Calculations on Pd3BiSb (C2/m, No. 12) with DFT-r2SCAN yield an electronic density of states N(E_F) with SO coupling of 0.41 per eV per atom. Calculations on CeHg2In3Cl6 (C2/m) with r²SCAN+U yield a Ce 5d electron count per atom (filled states) of 1.5, a Ce 4f electron count per atom (filled states) of 1.2, a Ce 4f-band center vs. E_F (occupied states) of -1.17 eV, a Hg 5d electron count per atom (filled states) of 9.9, a Hg 5d-band center vs. E_F (occupied states) of -7.30 eV and an In 5s electron count per atom (filled states) of 1.8. With r²SCAN+rVV10, we obtain for CrMoSe2S2 (P-6m2, No. 187) an unsigned quadrupole coupling constant (QCC) of S of 9.56 MHz and a highest pure quadrupole resonance frequency of sulfur of 4.78 MHz. Calculations on the O vacancy in beta-zinc pyrovanadate (C2/m, No. 12) (2c (0, 0, 0.5)) with DD-RSH-CAM (remark: further charges may be stable; The perfect crystal gains by a distortion that a defect or a carrier set off in another calculation, so it is probably unstable at 0 K, and these numbers are for the undistorted form) yield an E(2+/+) - E_VBM of 3.58 eV and an E_CBM - E(2+/+) of 1.33 eV. With DFT-r2SCAN, we obtain for La8Sn5As (I-4, No. 82) a formation energy from the elements of -1.02 eV per atom. With PBEsol with the coupling to phonons, we obtain for PaAs (Fm-3m) a Sommerfeld coefficient of 6.30 mJ/(mol K²). With r²SCAN+rVV10, we obtain for Zr3O (0001) [R-3c]/HfO2 (111) [Fm-3m] a shortest film–substrate distance of 2.08 angstrom and an interface dipole Δ of 0.90 eV. Calculations on Na2PtTe2 (Cmc21, No. 36) with r²SCAN+rVV10 yield an electron m* (∥ a) of 0.21 m_e, an electron effective mass m_e* along the c direction of 1.2 m_e and an electron effective mass along the b axis of 4.0 m_e. With DFT-r2SCAN, we obtain for In5Ge (Cmmm, No. 65) a net magnetic moment μ of 0.00 μ_B/atom. With DFT-r2SCAN, we obtain for ScHfPd4Si2 (Amm2, No. 38) an imaginary part of the interband dielectric function at 0.5 eV of 43, an imaginary part of the interband dielectric function at 0.75 eV of 30, an imaginary part of the interband dielectric function at 1 eV of 21, an imaginary part of the interband dielectric function at 1.25 eV of 20, an imaginary part of the interband dielectric function at 1.5 eV of 21 and an imaginary part of the interband dielectric function at 2 eV of 18. Calculations on MgInTiS4 (Imma, No. 74) with DFT-r2SCAN yield a V/N of 21.3 Å³ per atom. With DFT-r2SCAN, we obtain for BiSc2MoO8 (Cmmm) (remark: has imaginary modes) a min. phonon freq. (imag. as negative) of -498 1/cm. Calculations on Co3CuAl2 (P3m1) (at 6 GPa) with EAM (force field) (remark: doubtful: it relaxed to a cell whose proportions differ from the given one's by over 8%) yield a V/N of 12.2 Å³ per atom. With DFT-HSE06, we obtain for an In substitutional on Cd in ordered Hg0.25Cd0.75Se (P-43m, No. 215) an E(+/0) - E_VBM of 1.07 eV and an E_CBM - E(+/0) of 0.00 eV. Calculations on Sc8As3P3S (R-3m, No. 166) with DFT-r2SCAN yield a worst-axis resistivity scaling figure of merit ρ_0 × λ of 39.3 ×10⁻¹⁶ Ω m². With HSE06+D3(BJ), we obtain for HfZrTiS6 (P3m1, No. 156) a V/N of 20.2 Å³ per atom. With DFT-r2SCAN, we obtain for Sr2Pd3PtGe4 (P-4m2) a Fermi-level density of states of 0.44 per eV per atom. With PBEsol+D3(BJ), we obtain for ordered CdS0.5Se0.25Te0.25 (P-4m2, No. 115) a m_e* of 0.06 m_e. Calculations on RaBe2P2 (I4/mmm) with DFT-r2SCAN yield a mean Bader atomic volume of radium of 27.7 Å³, a mean Bader atomic volume of beryllium of 2.4 Å³ and a mean Bader atomic volume of phosphorus of 31.0 Å³. Calculations on the Hg0.6875Zn0.1875Cd0.125Te/Hg0.375Cd0.625S0.3125Te0.6875 heterojunction on a (110) CdTe substrate with HSE06+SOC yield a conduction band offset (second layer relative to the first layer) of -0.0602 eV, a valence band offset (first layer relative to the second layer) of 0.275 eV, a calculated band gap E_g of the first layer of 0.132 eV and a calculated band gap E_g of the second layer of 0.347 eV. Calculations on Sr(NO3)2 (strontium dinitrate) (Pa-3, No. 205) with DFT-r2SCAN yield an E_hull of 0.0 meV/atom, a cohesion energy of 4.33 eV per atom and a density of 3.00 g/cm^3. Experiment gives it a density of 2.986 g/cm³ (cubic, directly measured density). With r²SCAN+rVV10, we obtain for Sr8P5Br (I-4) an electron effective mass m_n* (density of states) of 0.91 m_e, a conduction-band effective DOS at 300 K of 2.2e+19 per cm³, an energy distance from the lowest conduction band to the next of 0.10 eV, a m_h* of 1.0 m_e, a m*_DOS,h of 1.7 m_e and a hole effective density of states (Nv) at 300 K of 5.4e+19 per cm³. Calculations on LaAg2F11 (Ibam, No. 72) with DFT-r2SCAN yield a mean Bader atomic volume of silver of 12.6 Å³, a mean Bader atomic volume of lanthanum of 17.8 Å³ and a mean Bader atomic volume of fluorine of 14.8 Å³. Calculations on Zn2Sb2O7 (Fd-3m, No. 227) with DFT-HSE06 yield a net magnetic moment μ of 0.00 μ_B/atom.